Computed values

Within PBE, Al4 C1 N3 Ti8 [P3̄m1] is found to have a cell volume V (Z = 1) of 214.7 Å³ and a volume per atom of 13.42 Å³.

Within PET-OMat-S (machine-learned potential), As1 Fe3 [P6₃/mmc] is found to have a volume of the unit cell (Z = 2) of 98.83 Å³ and a volume per atom of 12.35 Å³.

Within PBEsol, crednerite CuMnO₂ (remark: not the ground state) is found to have a cell volume of 90.54 Å³ and a number of atoms in the cell of 8.

Al5 Nb1 Ti6 [Cmmm] was studied in HSE06, where its unit cell volume (24 atoms) equals 387.9 Å³.